Calculated properties

We ran HSE06 with spin–orbit coupling on electrons in Ba8HfTi7O24 (space group I4mm) and found that its thermopower at 600 K for a doping level of 1e+18 cm⁻³ is -584 uV/K, its thermopower at 600 K for a doping level of 1e+19 cm⁻³ is -386 uV/K, its thermopower at 600 K for a doping level of 1e+20 cm⁻³ is -188 uV/K and its thermopower at 600 K for a doping level of 1e+21 cm⁻³ is -46 uV/K. We ran r²SCAN on Hf3Zn2Al4 (space group C2/m) and found that its intensity reflection coefficient at 450 nm is 47 %, its intensity reflection coefficient at 550 nm is 47 %, its intensity reflection coefficient at 633 nm is 49 % and its intensity reflection coefficient at 650 nm is 50 %. We ran r²SCAN+rVV10 on RbAg2NbCl8 (space group P-1) and found that its electron effective mass m* is 1.50 m_0. When LaCeH2I4 (space group P-6m2) is calculated with r²SCAN+rVV10, the m*_DOS (electrons) is 19 m_0, the conduction-band effective DOS at room temperature is 2.1e+21 cm^-3, the separation between the lowest conduction band and the next one of the same spin is 0.01 eV, the ΔE from CBM to opposite-spin CBM is 0.71 eV, the hole eff. mass is 16 m_0 and the density of states effective mass of holes is 4.7 m_0. When MgCdO2 (space group R-3m) is calculated with r²SCAN, the electron Fröhlich parameter α_e is 1.22, the E_b (electron polaron) is 85 meV, the polaron mass for electrons is 0.32 m_0 and the effective longitudinal optical phonon frequency is 69 meV. We ran r²SCAN on Ni (nickel) (space group P6_3/mmc) and found that its worst-axis resistivity scaling figure of merit ρ_0 × λ is 6.08 ×10⁻¹⁶ Ω m² and its charge-current spin polarization P_j is 40 %. We ran r²SCAN on TiPdGe (space group P-62m) and found that its unscreened free-electron (Drude) plasma energy is 1.55 eV, its minimum Drude plasma frequency over polarization directions is 1.31 eV, its lowest plasmon excitation energy is 17.71 eV, its solar energy absorption of an opaque layer is 46 %, its luminous transmittance of a 10 nm thick film is 23 % and its energy width ΔE of the hyperbolic window is 0.00 eV. When Na7Fe3O8 (space group P-1) is calculated with r²SCAN+U, the K/μ is 2.05, the longitudinal speed of sound is 5.55 km s⁻¹, the transverse acoustic velocity is 3.01 km s⁻¹, the average speed of sound is 3.36 km s⁻¹, the Debye temperature is 421 K and the theoretical minimum κ_L is 1.1 W/m·K. We ran PBEsol on CdTi2Mo (space group P4/mmm) (remark: without LO-TO splitting) and found that its ω_max(Γ) is 274 cm^-1. We ran r²SCAN on ScMgSn2 (space group I4/mmm) and found that its N_3d(E_F) of Sc in states/(eV·Sc atom) is 1.25, its N_5s(E_F) of Sn in states/(eV·Sn atom) is 0.041 and its N_5p(E_F) of Sn in states/(eV·Sn atom) is 0.30. We ran r²SCAN+rVV10 on the (11-20) surface of MgCdTeSe (space group R3m) (ending in MgCdTeSe over MgCdTeSe, from the bulk band edges) and found that its CBM depth below vacuum is 3.9 eV. When a random alloy of Ta3B0.5Ga1.5 (space group P4/mbm) is calculated with r²SCAN, the average first-neighbour Ta–B interatomic distance is 2.55 Å, the average first-neighbour Ta–Ga interatomic distance is 2.67 Å, the average B–B nearest-neighbor distance is 2.07 Å, the average first-neighbour B–Ga interatomic distance is 2.32 Å and the average Ga–Ga nearest-neighbor distance is 2.40 Å.